First-principles data

r2SCAN+rVV10 shifted to the HSE06 gap run on triclinic C28H26Cl6N4Pt (P-1) finished: refractive index at 589 nm in a direction 41° from the a axis = 1.72, refractive index at 589 nm nearly normal to the ac plane = 2.07, index of refraction at 589 nm for light polarized 16° from the c-axis = 2.22
r2SCAN with HSE06 band edges run on orthorhombic Na2LuMoO4(PO4) (Ibca), F replacing O (FO), at (0.04, 0.13, 0.77), Wyckoff 16f finished: trap level Et − Ev (+/0) = 3.97 eV, trap depth Ec − Et (+/0) = 1.74 eV, trap level Et − Ev (0/-) = 5.01 eV, trap depth Ec − Et (0/-) = 0.70 eV
r2SCAN run on orthorhombic MgPd5Zn6 (Immm) finished: mean atoms-in-molecules (AIM) basin volume for Mg = 5.5 Å^3, mean atoms-in-molecules (AIM) basin volume for Pd = 18.0 Å^3, mean atoms-in-molecules (AIM) basin volume for Zn = 12.7 Å^3
r2SCAN run on orthorhombic Ca2In2O5 (Cmcm), non-spin-polarized finished: cell volume per atom = 13 Å3/atom
r2SCAN run on orthorhombic ZnScInS4(110) surface (Imma), terminated by half a layer of Zn, with ScInS4 beneath, from the bulk band edges finished: valence band maximum below the vacuum level = 6.4 eV
r2SCAN+rVV10 with HSE06 band edges run on SrSi6N8(010)/TaON(100) interface finished: valence-band edge of SrSi6N8 above that of TaON = 1.06 eV, conduction-band edge of SrSi6N8 above that of TaON = 2.43 eV
r2SCAN run on orthorhombic YbIn2S4 (Cccm) finished: K/μ = 2.15, speed of longitudinal sound waves = 3.62 km s⁻¹, transverse speed of sound = 1.94 km s⁻¹, average acoustic velocity = 2.17 km s⁻¹, Debye temperature = 224 K, lower limit of lattice thermal conductivity = 0.50 W/m·K
GFN1-xTB (tight binding) run on rock-salt GaN (Fm-3m), -3% biaxial strain in the (111) plane finished: lowest zone-centre optic mode frequency (negative when imaginary) = 139.3 cm-1
BEEF-vdW run on erbium aluminum garnet (Er3Al5O12) (remark: 4f levels left out) finished: calculated minimum vertical gap between the valence and conduction bands = 4.90 eV
r2SCAN+rVV10 run on orthorhombic La4GeP2 (Cmcm) finished: C44 = 24.3 GPa, C55 = 27.0 GPa, C66 = 47.6 GPa
r2SCAN run on monoclinic Ti8Al3 (C2/m) finished: largest local spin moment inside an integration sphere = 0.63 Bohr magnetons
vdW-DF3-opt1 run on TaNiGa (F-43m) (remark: doubtful: the gap is so narrow that the bands may be inverted) finished: mh* (harmonic average over directions) = 0.174 m_0
WC run on rhombohedral BiOF (R-3m), pressurized to 9 GPa finished: calculated VBM–CBM gap = 2.9 eV; vs measured: BiOF (P4/nmm) at ambient pressure: band gap 3.64 eV
SevenNet-0 (machine-learned potential) run on GdYO2F2 (C2/m) finished: cell volume per atom = 14 Å3/atom
HSE06 run on rhombohedral BaPd2Sb (R-3m) finished: cell volume per atom = 26 Å3/atom
r2SCAN with HSE06's shift run on a-Sn0.59Zn0.41Ox (remark: a learned potential made the glass) finished: real part of the refractive index at 633 nm = 2.078
LDA run on TiReSn2S8 (C2/m) finished: heat of formation = -0.8 eV atom⁻¹
r2SCAN run on monoclinic YNiAu (C2/m) finished: shortest Ni–Ni distance = 2.29 Å, Ni–Au nearest-neighbor distance = 2.57 Å, Y–Ni nearest-neighbor distance = 2.86 Å
PBEsol run on AgZnCdTlS4 (Ama2) finished: heat of formation = -0.4 eV atom⁻¹
r2SCAN+rVV10 run on monoclinic Y6CS2 (C2/m) finished: volume scaling exponent of the magnetic moment = 1.32, bulk modulus B = 62.4 GPa
r2SCAN run on Ta2NbCo9 (R-3m) finished: site-projected magnetic moment of Ta = -0.27 Bohr magnetons, site-projected magnetic moment of Nb = -0.35 Bohr magnetons
B3LYP run on monoclinic Sc2Bi2Se4TeS (C2/m) finished: calculated VBM–CBM gap = 1.8 eV
MS1 run on tetragonal Rb2TiBr4Cl2 (I4/mmm) (remark: doubtful) finished: mh* (harmonic average over directions) = 1.296 m_0
PBEsol run on tetragonal Sc2Cu2S5 (P42/m) finished: heat of formation = -1.0 eV atom⁻¹